Q: What does r²SCAN give for La2Ag6Al3 in #189?
A: The energy above hull is 96 meV/atom, the cohesive energy is 3.51 eV/atom, the states at Fermi level is 0.42 per eV per atom, the unenhanced Sommerfeld coefficient is 10.9 mJ/(mol K²) and the density is 7.00 g/cm³.